First-principles data

## VCrRu10 [P1]
DFT-r2SCAN results
cell volume V: 160.4 Å³
number of atoms in the cell: 12

## Ba6Y2Al4O15 [P2/c]
DFT-r2SCAN results
cell volume V (Z = 2): 850.0 Å³
volume per atom: 15.74 Å³

## Zn$_{2}$LiKAs$_{2}$ [P$\bar{3}$m1]
DFT-r2SCAN results
cell volume V: 126.0 Å³
number of formula units Z: 1

## Ag4USe5 [I4/m]
DFT-r2SCAN results
cell volume V: 446.8 Å³
number of formula units Z: 2

## Al$_{4}$CaSrO$_{8}$ [Pm]
DFT-HSE06 results
cell volume V: 149.8 Å³
number of formula units Z: 1

## Cu2CoB2O6 [P21/c]
r²SCAN+U results
cell volume V: 437.8 Å³
number of formula units Z: 4

## Na$_{3}$H$_{6}$NbO$_{7}$ [R3]
MACE-MPA-0 (machine-learned potential) results
cell volume V (hexagonal axes): 535.4 Å³
number of formula units Z: 3

## TaMoB2 [C2/m]
DFT-PBEsol results
cell volume V: 170.1 Å³
number of atoms in the cell: 16